First-principles data

hybrid DFT (HSE06) run on Zn3Se2Te [P3m1] finished: formation energy = -0.76 eV per atom
DFT (r2SCAN) run on Nb7In [Cmmm], at a pressure of 3 GPa finished: volume = 18.0 Å³ per atom
r²SCAN+D3(BJ)-ATM run on BiInSe3 [P21/m] finished: hole mass (harmonic mean over directions) = 0.510 m_e
r²SCAN+rVV10 run on Cs2Li2PuS4 [C2/m] finished: other spins edge below the valence band top = 0.34 eV, other spins edge above the conduction band bottom = 1.27 eV